{"formula": "L12 NbRh3", "xc": "r2SCAN+SOC", "unit-cell volume [Å³]": 57.83, "number of formula units Z": 1}